Calculated properties

## Ca2Ag2Ga3 in C2/m
r²SCAN results
absorption of a small sphere in water (400 to 700 nm): 19 μm²/μm³
absorption of a small sphere in water (700 to 1350 nm): 4.9 μm²/μm³

## I5 In4 Tl1 in R-3m
r2SCAN+rVV10 results
hole mass (in the ab plane): 0.29 m_e
hole mass (along c): 0.31 m_e

## Mo1 Ni1 O3 in P1
r2SCAN+U results
energy of formation: -1.59 eV per atom

## As2 Mn3 O8 in P21/c, T = 300 K
r2SCAN+U results
lattice thermal conductivity within one 100 nm grain (a): 1.3 W/(m K)
lattice thermal conductivity within one 100 nm grain (b): 1.4 W/(m K)
lattice thermal conductivity within one 100 nm grain (c): 1.0 W/(m K)

## K2 Mn1 S1 Se2 in P-1
r2SCAN+rVV10 results
distance to the next valence band of its spin: 0.01 eV

## Al2 Ga4 O9 in C2/m
an independent-particle absorption spectrum (r2SCAN, shifted to HSE06's gap) results
theoretical height of the onset of absorption above the band gap: 0.10 eV
birefringence at 589 nm: 0.020
refractive index at 589 nm: 1.82

## (010) Pd2 Sn2 Sr1 surface in P21/m
r²SCAN results
surface energy: 0.86 J/m²

## BiGaTe in Cm, self-trapped electron
r2SCAN+rVV10 results
remark: no self-trapped carrier was found
trapping energy: 0.00 eV

## Al4 Co1 La1 in Pmma
r²SCAN results
resistivity at 300 K (a): 67 μΩ cm
resistivity at 300 K (b): 71 μΩ cm
resistivity at 300 K (c): 47 μΩ cm

## O10 Sr4 V3 in Immm
r2SCAN+U results
volume: 12.2 Å³ per atom

## As1 Cu1 O4 in C2/c
r2SCAN+SOC results
valence spin splitting: 0.00 meV
valence spin splitting coefficient α: 0.00 eV Å
conduction spin splitting: 0.00 meV
conduction spin splitting coefficient α: 0.00 eV Å

## Ag1 I6 La1 Na2 in R3
GGA-PBEsol results
remark: without LO-TO splitting
top optical phonon: 147 cm⁻¹

## Ca3 O9 Sr1 Ta2 in P-3m1
GGA-PBEsol results
energy of formation: -2.95 eV per atom

## K1 O6 Ti2 Y1 in C2/c
r²SCAN results
field gradient Vzz (Ti): -3.53 ×10²¹ V/m²
field gradient's asymmetry (Ti): 0.28
quadrupole coupling size (Ti): 21.1 MHz
highest NQR line (Ti): 4.49 MHz

## Co1 Nb4 Si1 in P4/mcc, neutral vacancy on the Si sublattice, Si-rich conditions
r²SCAN results
defect formation energy: 3.64 eV

## C16H16BrNO4 in Cc
r2SCAN+rVV10 results
mean Bader basin volume (C): 9.7 Å³
mean Bader basin volume (H): 6.1 Å³
mean Bader basin volume (O): 14.7 Å³
mean Bader basin volume (N): 13.4 Å³
mean Bader basin volume (Br): 35.3 Å³

## monoclinic ZrO2 in P21/c, N on O's site next to Ta on Zr's site
HSE06 results
remark: N_O–Ta_Zr(+6) may not be converged
net spin moment (charge +6): 0 μB

## Fe1 Sn2 in I4/mcm
GGA-PBEsol results
resistivity at 300 K (a): 32 μΩ cm
resistivity at 300 K (c): 42 μΩ cm

## layered perovskite Sr2MoO4 in I4/mmm, sheared by +3.6% between the [110] and [001] axes
r2SCAN+rVV10 results
density of states within about 0.2 eV of the Fermi level: 0.337 states/eV per atom

## film of Ru (10-11) (P63/mmc) on C (100) (Fd-3m), lattice match 4
r2SCAN+rVV10 results
shortest distance across: 1.95 Å
interface dipole: -0.567 eV

## In2 N1 P1 in P3m1, +0.75% (0001) biaxial strain
r²SCAN results
lowest optical phonon at the zone centre (negative if imaginary): 43.22 cm⁻¹

## In1 Ni1 O6 Sr3 in C2/c
r2SCAN+U results
mean field temperature: 8.3 K
Curie Weiss temperature: 8.3 K
magnon bandwidth: 9.3 meV

## film of LaOS (201) (Cmce) on BaSb2O6 (11-20) (P-31m)
r2SCAN+rVV10 results
work of separation: 1.64 J/m²
shortest distance across: 1.98 Å
interface dipole: -0.94 eV

## Co2Si-type Ni2Ge
r²SCAN results
resistivity at 300 K: 22.0 μΩ cm